Crystal  Space group  Functional  Te 5s PDOS per atom integrated over occupied states  DOS-weighted average of E − E$_F$ over occupied Te 5s states [eV]  Te 5p PDOS per atom integrated over occupied states  DOS-weighted average of E − E$_F$ over occupied Te 5p states [eV]
Pt$_2$Bi$_2$Te  P2$_1$/m, No. 11  r2SCAN+rVV10  1.9  -11.67  4.2  -3.43